| compound | space group | theory | result |
|---|---|---|---|
| MoReS2Se2 | Cm | PBE+D3(BJ) | unit cell volume 217.6 Å³; number of formula units Z 2 |
| Au-In compound AuIn | Pm-3m | PET-OMat-S (machine-learned potential) | cell volume V 43.12 Å³; number of atoms in the cell 2 |
| Ta7Al | Cmmm | HSE06 | volume of the unit cell (16 atoms) 284.7 Å³ |
| technetium (Tc) | Pm-3n | r2SCAN | conventional cell volume 115.5 Å³; number of atoms in the cell 8 |